With r²SCAN, we obtain for cubic Fe<sub>4</sub>MnSc [F-43m] a real permittivity ε′ at 633 nm of -2.3 and an imaginary part of the dielectric constant at a wavelength of 633 nm of 23.

With r²SCAN, we obtain for n = 2 Ruddlesden–Popper Hf<sub>2</sub>Ba<sub>3</sub>S<sub>7</sub> a volume of 26.3 Å³/atom.

Calculations on Sb<sub>Sn</sub> in wurtz-stannite SnCdLi<sub>2</sub>S<sub>4</sub> with r²SCAN with HSE06 band edges yield a number of unpaired electrons (q = +1) of 0.00, a number of unpaired electrons (q = 0) of 1 and a number of unpaired electrons (q = -1) of 0.00.

With r²SCAN+rVV10, we obtain for amorphous Hf54Zr26Al15La5 oxide (remark: a learned potential made the glass) a density of 7.46 g cm⁻³.

Calculations on monoclinic Hg<sub>5</sub>KCl<sub>11</sub> [C2/m] with HSE yield a calculated electronic band gap of 3.88 eV.

Calculations on trigonal ordered Mg<sub>0.5</sub>Zn<sub>0.5</sub>Te [P3m1] with r²SCAN + spin-orbit coupling yield a S (undoped, 900 K) of -622 μV K⁻¹.

With r²SCAN, we obtain for B2 GaCo [Pm-3m] an average Bader volume of Co of 11.9 Å^3 and an average Bader volume of Ga of 11.4 Å^3.

Calculations on orthorhombic Ga<sub>2</sub>InCl<sub>7</sub> [Pna2<sub>1</sub>] with r²SCAN+rVV10 yield a C<sub>44</sub> of 7.8 GPa, a C<sub>55</sub> of 8.0 GPa and a C<sub>66</sub> of 6.3 GPa.